{"formula": "Sc-Rh-Zn compound Sc4Rh2Zn", "sg": "#166", "xc": "DFT (r2SCAN)", "g(E_F) [per eV per atom]": 0.69}
{"formula": "In/SiGe (001)", "xc": "r²SCAN with HSE06 band edges", "electron Schottky barrier [eV]": 0.786, "hole Schottky barrier [eV]": 0.248}
{"formula": "Ra2LaCu2TaO8", "sg": "#123", "xc": "r²SCAN+U", "cell volume per atom [Å³/atom]": 14.1}
{"formula": "yttrium nickel bromide Y6NiBr10", "sg": "#2", "xc": "HSE06 + spin-orbit coupling", "relaxation-time-normalized electrical conductivity of the undoped crystal at 600 K [×10¹⁸ per Ω m s]": 0.0020, "relaxation-time-normalized electrical conductivity of the undoped crystal at 900 K [×10¹⁸ per Ω m s]": 0.058}
{"formula": "interfacial Sb_Si in the C49-TiSi2(131)/Si(111) contact", "case": "2D concentration of 1.3×10¹⁴ atoms per cm²", "xc": "hybrid DFT (HSE06)", "remark": "an idealized interface; the same calculation in r2SCAN failed its lab check", "n-type Schottky barrier Φ_Bn [eV]": 0.69, "valence-band Schottky barrier [eV]": 0.46}
{"formula": "Al8BC5", "sg": "#166", "xc": "DFT (r2SCAN)", "principal component of the electric field gradient at the boron site [×10²¹ V/m²]": -0.96, "EFG asymmetry parameter η at the B site": 0.00, "magnitude of C_Q(B) [MHz]": 0.945, "highest-frequency B NQR line [MHz]": 0.473}
{"formula": "PdTe (10-11) (P6_3/mmc) deposited on As2Se3 (010) (P2_1/c)", "xc": "r²SCAN+rVV10", "remark": "this method failed a lab check: work of separation", "work of separation (WoS) [J/m2]": 0.684}
{"formula": "PbCl2F3I", "sg": "#64", "case": "under 0.5 GPa pressure", "xc": "r²SCAN+D3(BJ)", "remark": "doubtful: this method may have relaxed the cell to another structure than the given one", "cell volume per atom [Å³/atom]": 21.6}
{"formula": "Ba6TeSe2S3", "sg": "C2/m", "case": "at 300 K", "xc": "r²SCAN+rVV10", "third-order force as a percentage of the second-order force for classical thermal displacements": 19, "percentage contribution of four-phonon processes to the scattering of heat-carrying phonons": 7, "percentage contribution of tunneling to thermal conductivity": 5}
{"formula": "strontium magnesium oxide SrMgO2", "sg": "#62", "xc": "DFT (r2SCAN)", "ΔH_f [eV/atom]": -2.87}
{"formula": "GaInCr2O8", "sg": "P-3m1", "xc": "DFT-PBEsol", "cell volume per atom [Å³/atom]": 14.7}
{"formula": "Ti-Ru-Al compound Ti4Ru3Al", "sg": "#47", "xc": "DFT (r2SCAN)", "resistivity × MFP, worst axis [×10⁻¹⁶ Ω m²]": 30.7}